Calculated properties

| Formula | Symmetry | Case | Method | Result |
|---|---|---|---|---|
| Zr2N2Se | P63/mmc | temperature: 300, mass of: Zr, mass: 300.0 | Boltzmann equation in r2SCAN, with Zr's mass set to 300 | average lattice thermal conductivity at 300 K (BTE, r2SCAN) with the atomic mass of one element changed 13.24 W/m-K; maximum directional κL at 300 K from the r2SCAN phonon Boltzmann transport equation with one element's mass modified 16.02 W/m-K; lattice thermal conductivity along the least conductive direction at 300 K (BTE, r2SCAN, one element's atomic mass modified) 7.67 W/m-K; lattice thermal conductivity anisotropy κ_max/κ_min at 300 K with one element's mass changed (BTE, r2SCAN) 2.09; κ_lat (avg., isotopically pure, 300 K, r2SCAN-BTE, mass of one element modified) 14.53 W/m-K; average frequency-normalised phonon broadening at 300 K from Boltzmann transport in r2SCAN with a modified mass for one element 0.7 % |
| NaCa₂SiN₃ | C2/m | - | DD-r2SCANH | computed energy gap 4.31 eV |